Compound & Symmetry & System & Method & Remark & Result \\
\hline
O31 S1 Sn16 & Cm, monoclinic & no spin & r2SCANh & - & computed band gap E_g 2.1 eV \\
P14 Sr3 & P2₁/c, monoclinic & V_Sr, site 4e at 0.2 0.16 0.39 & r2SCAN with HSE06 band edges & further charges may be stable & spectral width of the emission at T = 300 K (e⁻ capture, initial q = +2) 0.42 eV \\